[r²SCAN] F7Rb3Tl (No. 8): distance to the convex hull = 77 meV/atom, cohesion energy = 3.30 eV/atom, DOS at EF = 0.22 per eV per atom, bare electronic specific heat coefficient γ = 5.6 mJ/(mol K²), theoretical density = 4.45 g/cm³, DFT+SOC formation energy = -2.337 eV/atom
[r²SCAN] NbRu5Si2Zr2 (No. 127): distance to the convex hull = 0.0 meV/atom, cohesion energy = 6.59 eV/atom, DOS at EF = 0.46 per eV per atom, bare electronic specific heat coefficient γ = 10.7 mJ/(mol K²), theoretical density = 8.99 g/cm³